DFT results

Ba2Cu3O5 (barium copper oxide) (space group Cmmm, no. 65)
functional: MACE-MPA-0 (machine-learned potential)
cell volume: 310.7 Å³
number of atoms in the cell: 20
volume per atom: 15.54 Å³

AlIn3N3Sb (space group R3m, no. 160)
functional: r2SCAN meta-GGA
conventional cell volume (hexagonal axes, Z = 3): 437.2 Å³
volume per atom: 18.22 Å³

Ti-Co-Pt-Al compound TiCoPtAl (space group P4_222, no. 93)
functional: r2SCAN meta-GGA
volume of the unit cell (16 atoms): 219.2 Å³

H6O10SrS2 (space group P-3, no. 147)
functional: r2SCAN+rVV10
unit-cell volume (19 atoms): 187.9 Å³
volume per atom: 9.890 Å³

CaPbTe2 (calcium lead telluride) (space group P4/mmm, no. 123)
functional: DFT (PBE)
unit cell volume (4 atoms): 136.9 Å³
volume per atom: 34.23 Å³

BaSrHfZrO6 (space group P4/nmm)
functional: SevenNet-0 (machine-learned potential)
volume of the unit cell: 296.0 Å³
number of atoms in the cell: 20
volume per atom: 14.80 Å³

Ga4PAs3 (space group I-42m, no. 121)
functional: WC
unit cell volume: 358.1 Å³
number of formula units Z: 2

Ca3SeC3 (space group Cmmm)
functional: vdW-DF-C09
unit cell volume: 288.0 Å³
number of atoms in the cell: 14

CuCo2FeO5 (copper cobalt iron oxide) (space group C2/m, no. 12)
functional: r2SCAN+U
volume of the unit cell (144 atoms): 1472 Å³
volume per atom: 10.22 Å³

La-Pd-Cu-Sn compound LaPdCuSn2 (space group P4/nmm, no. 129)
functional: r2SCAN meta-GGA
cell volume V: 220.8 Å³
number of atoms in the cell: 10

CoWP (cobalt tungsten phosphide) (space group Pnma, no. 62)
functional: DFT-LDA
volume of the unit cell (Z = 4): 140.2 Å³

NaBaCdP (space group P4/nmm)
functional: DFT (PBEsol)
cell volume: 221.3 Å³
number of formula units Z: 2
volume per atom: 27.67 Å³

ordered Mg0.8Zn0.2O (space group R-3m, no. 166)
functional: SevenNet-l3i5 (machine-learned potential)
unit cell volume (hexagonal axes): 292.5 Å³
number of atoms in the cell: 30

ordered Ge0.25Si0.75 (space group R3m, no. 160)
functional: DFT (PBEsol)
volume of the unit cell (hexagonal axes, 12 atoms): 249.2 Å³

SiC (space group P6_3/mmc, no. 194)
functional: DFT (PBE)
conventional cell volume (4 atoms): 33.89 Å³

La-Pt-In compound LaPtIn3 (space group I4mm, no. 107)
functional: r2SCAN meta-GGA
unit cell volume (Z = 2): 248.6 Å³

Zn2LaGeC (space group Cmcm, no. 63)
functional: DFT (PBEsol)
volume of the unit cell: 340.8 Å³
number of formula units Z: 4

B7N5P2 (space group I-4m2)
functional: DFT (PBEsol)
unit cell volume: 205.1 Å³
number of atoms in the cell: 28

Au-Ag compound AuAg (space group P-3m1, no. 164)
functional: PET-OMat-S (machine-learned potential)
cell volume: 71.47 Å³
number of formula units Z: 2

BaSrRhGe (barium strontium rhodium germanide) (space group R3m, no. 160)
functional: r2SCAN meta-GGA
unit cell volume (hexagonal axes, 12 atoms): 422.8 Å³

CrFeCoSi (chromium iron cobalt silicide) (space group F-43m, no. 216)
functional: r2SCAN meta-GGA
unit cell volume: 172.6 Å³
number of atoms in the cell: 16
volume per atom: 10.79 Å³

Ag-Al compound Ag5Al3 (space group P3m1, no. 156)
functional: HISS
unit-cell volume: 136.2 Å³
number of formula units Z: 1

In2Al4As4BiP (space group P3m1, no. 156)
functional: DFT (PBEsol)
volume of the unit cell (Z = 1): 303.6 Å³
volume per atom: 25.30 Å³

SnCdK2S3Se (space group Cm, no. 8)
functional: DFT (PBEsol)
cell volume (Z = 2): 452.5 Å³